Simulation summary

crystal & space group & system & functional & linear thermal expansion coefficient at 300 K from molecular dynamics with a DFT-corrected potential [ppm/°C] \\
\hline
tetragonal GeTa$_4$O$_{12}$ & I$\bar{4}$, no. 82 & temperature: 1200 & PET-MAD corrected by r2SCAN, by classical dynamics at 300 K & 4.2 \\